Simulation summary

r²SCAN run on CuInSiS4 [I-4], (112) surface finished: surface energy = 0.6 J/m2
HSE06 run on YOAt [P4/nmm] finished: computed band gap = 3.6 eV
SevenNet-0 (machine-learned potential) run on Ba3OSe2 [P-3m1] finished: formation energy = -2.2 eV/atom
r²SCAN run on Nb2PdPt6 [C2/m] finished: unscreened plasma energy of free electrons = 3.22 eV, least unscreened plasma energy over polarisations = 3.00 eV, sunlight absorbed by an opaque piece = 37 %, daylight through a 10 nm film = 14 %, width of hyperbolic range = 0.00 eV, mean interband ε2 from 800 to 2500 nm = 56
r²SCAN run on KZn(BH4)Cl2 [P21/m], (100) surface plane, terminated by a half layer of K, with H and Cl beneath, from the bulk band edges finished: surface electron affinity = 0.1 eV
r²SCAN run on HfTaN [P4/nmm] finished: interband ε2 (0.5 eV) = 40, interband ε2 (0.75 eV) = 27, interband ε2 (1 eV) = 25, interband ε2 (1.25 eV) = 27, interband ε2 (1.5 eV) = 25, interband ε2 (2 eV) = 14
EAM (force field) run on Ta4Mo5 [P-3m1] finished: elastic constant C44 = 87.81 GPa, Poisson's ratio (Hill average) = 0.319, longitudinal speed of sound in a polycrystal = 5.114 km/s, transverse speed of sound in a polycrystal = 2.635 km/s, elastic Debye temperature = 344.4 K
r²SCAN run on La2Pd9In [Cmmm] finished: volume = 19 Å³/atom
vdW-DF-C09 run on Mn2Ga2Sn [P-3m1], (0001) surface plane, 14.9 Å thick film finished: density of states within about 0.2 eV of the Fermi level = 0.680 states/eV per atom, spin polarisation near the Fermi level = -32.79 %, largest spin moment on one atom = 2.757 μB
HSE06 run on BaLaSiGe [Cmc21] finished: computed band gap = 0.0 eV
r²SCAN with HSE06 band edges run on Ba3Ti2O7 [Fmm2], Ti vacancy defect (Vac_{Ti}), growth conditions giving the lowest defect formation energy (remark: further charges may be stable) finished: formation energy with Fermi level at valence band top (charge +2) = 2.55 eV, formation energy with Fermi level at valence band top (charge +1) = 3.61 eV, formation energy with Fermi level at valence band top (charge 0) = 4.53 eV, formation energy with Fermi level at valence band top (charge -1) = 6.04 eV, formation energy with Fermi level at valence band top (charge -2) = 7.44 eV, formation energy with Fermi level at valence band top (charge -3) = 8.38 eV
HSE06 run on KGa(SeO4)2 [C2/m] finished: computed band gap = 5.0 eV